According to r2SCAN meta-GGA, TiPd$_{2}$Al$_{3}$ in P4/mmm, No. 123 has an E$_{hull}$ of 29 meV/atom, a cohesive energy (E$_{coh}$) of 4.69 eV/atom, a density of states at the Fermi level of 0.38 per eV per atom, a band value of the electronic specific heat coefficient of 5.46 mJ/(mol K²) and a mass density of 6.36 g/cm^3. At the r2SCAN meta-GGA level, Y$_{2}$AuAl$_{6}$Ge$_{4}$ in R-3m, No. 166 shows an E$_{hull}$ of 0.0 meV/atom, a cohesive energy (E$_{coh}$) of 4.25 eV/atom, a density of states at the Fermi level of 0.22 per eV per atom, a band value of the electronic specific heat coefficient of 6.8 mJ/(mol K²), a mass density of 5.25 g/cm^3 and a ΔE$_{f}$ with SOC of -0.513 eV/atom. According to r2SCAN meta-GGA, V$_{5}$Ga in Cmmm, No. 65 has an E$_{hull}$ of 25 meV/atom, a cohesive energy (E$_{coh}$) of 4.53 eV/atom, a density of states at the Fermi level of 0.80 per eV per atom, a band value of the electronic specific heat coefficient of 11.34 mJ/(mol K²) and a mass density of 6.55 g/cm^3. According to r2SCAN meta-GGA, Sc$_{13}$Sn$_{2}$ in P-1, No. 2 has an E$_{hull}$ of 78 meV/atom, a cohesive energy (E$_{coh}$) of 4.12 eV/atom, a density of states at the Fermi level of 1.05 per eV per atom, a band value of the electronic specific heat coefficient of 37.2 mJ/(mol K²), a mass density of 3.75 g/cm^3 and a ΔE$_{f}$ with SOC of -0.194 eV/atom. According to r2SCAN meta-GGA, CoNi in P4/nmm, No. 129 has an E$_{hull}$ of 27 meV/atom, a cohesive energy (E$_{coh}$) of 4.69 eV/atom, a density of states at the Fermi level of 0.83 per eV per atom, a band value of the electronic specific heat coefficient of 3.94 mJ/(mol K²) and a mass density of 9.20 g/cm^3. According to r2SCAN meta-GGA, Ba$_{3}$Pt$_{4}$Ga$_{2}$ in C2/m, No. 12 has an E$_{hull}$ of 44 meV/atom, a cohesive energy (E$_{coh}$) of 4.70 eV/atom, a density of states at the Fermi level of 0.40 per eV per atom, a band value of the electronic specific heat coefficient of 8.46 mJ/(mol K²), a mass density of 9.52 g/cm^3 and a ΔE$_{f}$ with SOC of -0.828 eV/atom. According to r2SCAN meta-GGA, Hf$_{4}$NbAl$_{3}$ in P4/mmm, No. 123 has an E$_{hull}$ of 88 meV/atom, a cohesive energy (E$_{coh}$) of 5.64 eV/atom, a density of states at the Fermi level of 0.27 per eV per atom, a band value of the electronic specific heat coefficient of 5.12 mJ/(mol K²), a mass density of 9.72 g/cm^3 and a ΔE$_{f}$ with SOC of -0.314 eV/atom. According to r2SCAN meta-GGA, ThCr2Si2-type TlCo$_{2}$S$_{2}$ has an E$_{hull}$ of 54 meV/atom, a cohesive energy (E$_{coh}$) of 3.87 eV/atom, a density of states at the Fermi level of 0.39 per eV per atom, a band value of the electronic specific heat coefficient of 4.60 mJ/(mol K²), a mass density of 6.81 g/cm^3 and a ΔE$_{f}$ with SOC of -0.353 eV/atom. At the r2SCAN meta-GGA level, Cr$_{3}$Al in Pm-3n, No. 223 shows an E$_{hull}$ of 141 meV/atom, a cohesive energy (E$_{coh}$) of 3.51 eV/atom, a density of states at the Fermi level of 0.37 per eV per atom, a band value of the electronic specific heat coefficient of 3.44 mJ/(mol K²) and a mass density of 5.23 g/cm^3. At the r2SCAN+U+rVV10 level, CsK$_{2}$CrCl$_{8}$ in P2/m, No. 10 shows an E$_{hull}$ of 79 meV/atom, a density of states at the Fermi level of 0.53 per eV per atom, a band value of the electronic specific heat coefficient of 14.9 mJ/(mol K²) and a mass density of 2.90 g/cm^3. At the r2SCAN meta-GGA level, Li5Sn2 in R-3m shows an E$_{hull}$ of 0.0 meV/atom, a cohesive energy (E$_{coh}$) of 2.49 eV/atom, a density of states at the Fermi level of 0.15 per eV per atom, a band value of the electronic specific heat coefficient of 2.52 mJ/(mol K²), a mass density of 3.58 g/cm^3 and a ΔE$_{f}$ with SOC of -0.437 eV/atom. Measurements on it find a density of 3.5 g/cm³ (rhombohedral, directly measured density) and a formation enthalpy of -282 kJ/mol (δ). According to r2SCAN meta-GGA, La$_{3}$CuAg in Cmcm, No. 63 has an E$_{hull}$ of 41 meV/atom, a cohesive energy (E$_{coh}$) of 3.85 eV/atom, a density of states at the Fermi level of 0.89 per eV per atom, a band value of the electronic specific heat coefficient of 10.50 mJ/(mol K²) and a mass density of 6.81 g/cm^3.